Computed values

Within r²SCAN, monoclinic Y₃Zn₂Ga₄ in C2/m, no. 12 is found to have an electrons per atom (filled shells, Y 4d) of 2.2, a band centre from the Fermi level (filled shells, Y 4d) of -2.15 eV, an electrons per atom (filled shells, Zn 3d) of 9.9, a band centre from the Fermi level (filled shells, Zn 3d) of -7.53 eV, an electrons per atom (filled shells, Ga 4s) of 1.1 and a band centre from the Fermi level (filled shells, Ga 4s) of -6.86 eV.
monoclinic Cd₂Sn₂As₂BiSb in C2, no. 5 (P = 2 GPa) was studied in GGA-PBEsol (remark: without LO-TO splitting), where its top optical phonon equals 213 cm-1.
monoclinic Ca₃SiN₃H in C2/c, no. 15 was studied in r2SCAN shifted to the HSE06 gap, where its refractive index at 589 nm (at 22° from a) equals 2.17, its refractive index at 589 nm (at 20° from c) equals 2.21 and its refractive index at 589 nm (along b) equals 2.23.
Ti2CN in R-3m was studied in r²SCAN, where its ratio of the second-greatest to the greatest of the three principal plasma energies equals 1, its share of sunlight that a flat surface absorbs equals 47 %, its transmittance of daylight through a film 10 nm thick equals 51 %, its plasmonic quality −ε1/ε2 at 633 nm equals 0.00, its reflectance at 633 nm equals 28 % and its contrast of the reflectance between polarisations at 633 nm equals 1 points.
Within SevenNet-l3i5 (machine-learned potential), monoclinic NaLiTi₂S₄ in P2/m, no. 10 (m/n superlattice, m = 1, n = 1) is found to have an energy of formation of -1.4 eV/atom.
Vanadium incorporated on the Ta sublattice (site 3 of 3) in rhombohedral Ta₃WO₆ in R3, no. 146 (on 1 of 12 sublattice sites) was studied in r2SCAN+D3(BJ), where its substitution energy equals -1.9 eV.
A (001) slab of tetragonal HfRh₄Zn₂Ga in P4/mmm, no. 123 (outermost layer ZnGa, subsurface 2 Rh and, on the other side, outermost layer 2 Rh, subsurface HfZn) was studied in r²SCAN, where its mean surface energy equals 2.31 J/m² and its mean tensile surface stress averaged over directions equals 0.5 N/m.
Within r2SCAN+U, triclinic SrMo₃(BO₃)₄ in P1, no. 1 is found to have a bulk over shear modulus of 3.05, a longitudinal sound speed of 7.14 km/s, a transverse sound speed of 3.41 km/s, a mean sound speed of 3.84 km/s, a Debye temperature of 511 K and a minimum lattice thermal conductivity of 1.6 W/(m K).
tetragonal MgBeSi₂As₄ in I-4, no. 82 was studied in GW (G0W0 from r2SCAN), where its calculated band gap equals 2.1 eV.
orthorhombic Sc₂AuAs in Cmcm, no. 63 was studied in r²SCAN, where its mean Bader basin volume (Sc) equals 11.3 Å³, its mean Bader basin volume (Au) equals 29.7 Å³ and its mean Bader basin volume (As) equals 30.1 Å³.
In3Al2P2As3 in R3m (-1% biaxial strain in the (0001) plane) was studied in PET-OMat-S+D3(BJ) (machine-learned potential), where its energy relative to the unstrained cell equals 2.174 meV/atom and its mean in-plane stress, positive in tension equals -1.393 GPa.
tetragonal CaLa₂Bi₂ in P4/mbm, no. 127 was studied in r2SCAN+rVV10, where its states at the Fermi level equals 0.29 per eV per atom.
Within r²SCAN, tetragonal HfTiCu₂Si₄ in P4mm, no. 99 is found to have a colour CIELAB (L*) of 77, a colour CIELAB (a*) of 5, a colour CIELAB (b*) of 1 and a colour CIELAB (C*) of 5.
Neutral antisite In on the Si sublattice (In_Si) (site 2 of 3) in tetragonal La₂Pd₃InSi₄ in P-4m2, no. 115 (30-atom supercell) was studied in r²SCAN, where its density of states within about 0.4 eV of the Fermi level equals 0.333 states/eV per atom.
tetragonal Rb₄Ag₃F₁₀ in I4/mmm, no. 139 was studied in r²SCAN, where its plasma frequency equals 2.38 eV, its rms Fermi velocity equals 3.99 ×10⁵ m/s, its resistivity times mean free path equals 35.6 ×10⁻¹⁶ Ω m², its lowest plasma frequency equals 0.05 eV, its highest plasma frequency equals 2.92 eV and its resistivity times mean free path along best axis equals 23.7 ×10⁻¹⁶ Ω m².
monoclinic Li₃SbSeS₃ in Cm, no. 8 was studied in GGA-PBEsol, where its volume equals 22 Å³/atom.